Calculated properties

With HSE06 multiphonon and radiative capture in SRH statistics, we obtain for Hg in Ga$_{20}$In$_{16}$N$_{36}$ (800 nm thick, doping 4E17 cm-3) a log10 of the SRH lifetime of -6.05 s.